Computed values

| Formula | Space group | Method | Energy separation between the two highest valence bands [eV] |
|---|---|---|---|
| SbO(PO4) | P212121, orthorhombic | r²SCAN | 0.00 |
| Fr2LuAgF6 | Fm-3m | r²SCAN | 0.00 |
| K6ZnO4 | P63mc, hexagonal | r²SCAN | 0.00 |
| La3SnO6 | R-3, rhombohedral | r²SCAN | 1.57 |
| Rb3La2InO6 | C2/m, monoclinic | r²SCAN | 0.00 |
| Ag2Sn3Te4 | C2/m, monoclinic | r²SCAN+rVV10 | 0.36 |
| hexagonal close-packed Ar | - | r²SCAN+rVV10 | 0.00 |
| LaC2BrO6 | C2/c, monoclinic | r²SCAN | 0.00 |
| CaAg2HgCl6 | R3, rhombohedral | r²SCAN+rVV10 | 0.00 |
| SrPbHgO2Cl2 | Cm, monoclinic | r²SCAN | 0.66 |
| PmZnSbO | P4/nmm, tetragonal | r²SCAN | 0.00 |
| C10H13NOS | P-1, triclinic | r²SCAN+rVV10 | 0.22 |
| Li2Sc2Pd2PbSn | P-4m2, tetragonal | r²SCAN | 0.09 |
| CsRb(NO3)2 | C2/c, monoclinic | r²SCAN | 0.00 |
| Cs3PdH7 | P4/mbm | r²SCAN | 0.71 |
| CsYCd2Br8 | C2/m | r²SCAN+rVV10 | 0.19 |